r2SCAN run on La₄Ti₃O₁₂ (space group P-1) finished: formation energy from the elements = -3.6 eV atom⁻¹
r2SCAN+rVV10 run on C2HO2Br3 (space group C2/c) finished: formation energy from the elements = -0.4 eV atom⁻¹
MACE-MPA-0 (machine-learned potential) run on Ca₂HfZr₃Ir₄ (space group C222) finished: formation energy from the elements = -0.7 eV atom⁻¹
r2SCAN+D3(BJ) run on WTi2S2Se4 (space group P3m1) finished: formation energy from the elements = -1.0 eV atom⁻¹
r2SCAN run on RhV₃O₉ (space group C2/c) finished: formation energy from the elements = -2.2 eV atom⁻¹
r2SCAN run on Hf₁.₅Ti₁.₅Ni₂₀B₆ (space group Fm-3m), random substitutional alloy finished: formation energy from the elements = -0.4 eV atom⁻¹
RPA@PBEsol run on MoCoAl₂ (space group P4/mmm) (remark: not the ground state; doubtful: it includes the strain energy of another functional's geometry) finished: formation energy from the elements = -0.2 eV atom⁻¹
PBEsol run on Ba₂GaSi (space group Amm2) finished: formation energy from the elements = -0.4 eV atom⁻¹